Simulation summary

crystal	symmetry	case	functional	remark	isotropic part of the surface stress tensor (positive for tension) [N/m]
(110) La2InGe2 surface	P4/mbm	terminated by half a layer of In, with La beneath	r2SCAN	-	0.7
(001) Sr2CrMoO6 surface	C2/m	terminated by half a layer of Cr, with O beneath	r²SCAN+U	-	-1.5
(111) CaRh2B2 surface	Fddd	Ca-terminated, with B beneath	r2SCAN	-	1.3
(100) Ba3ZnON2 surface	P4/mmm	terminated by half a layer of Ba2O, with BaZnN2 beneath	r2SCAN	The ionisation energy lies outside the usual range, so it may be wrong	0.3
W3Al	Pm-3n	(110) surface, ending in half a plane of Al over W	r2SCAN	-	3.8
(0001) Zr5Sb3S surface	P6_3/mcm	terminated by half a layer of Zr2S, with Zr3Sb3 beneath	r2SCAN	-	1.2
(010) CaTe2O5 surface	P2_1/c	terminated by O (out of TeO), with Ca, Te, Te (out of TeO) and O beneath	r2SCAN	-	0.0
CrB-type SrGe	Cmcm	(110) surface, ending in Sr over Ge	r2SCAN	-	0.9
(001) Sr4Mg3Ag surface	P4/mmm	terminated by half a layer of Ag, with Sr beneath	r2SCAN	-	-1.2
(101) B19 Mg0.5Cd0.5 surface	-	Mg-terminated, with Cd beneath	r2SCAN	-	1.1
(110) TiFeCoGa surface	F-43m	TiFeCoGa-terminated, with TiFeCoGa beneath	r2SCAN	-	3.0
(010) NaAuO2 surface	Cmcm	Na-terminated, with 2 O beneath	r2SCAN	-	-0.3
(100) Mo3NiB3 surface	Cmcm	Mo3NiB3-terminated, with Mo3NiB3 beneath	r2SCAN	-	2.4
(001) SrZnCr(PO4)2 surface	P-1	Sr-terminated, with O beneath	r²SCAN+U	-	-0.3
(001) Ruddlesden–Popper Sr2FeO3F surface	-	F-terminated, with Sr beneath	r²SCAN+U	-	1.1